Simulation summary

Pb3Zn3V2PoO14 in P321; DFT (r2SCAN); unit cell volume 339.0 Å³; number of formula units Z 1; volume per atom 14.74 Å³
orthorhombic W2Nb4SiGe3 in Amm2, orthorhombic; DFT (LDA); unit cell volume 311.7 Å³; number of formula units Z 2